Computed values

revPBE predicts that calcite-type FeBO$_{3}$ (remark: the highest of several in any direction) has a ν$_{LO}$(Γ) of 1238 cm⁻¹.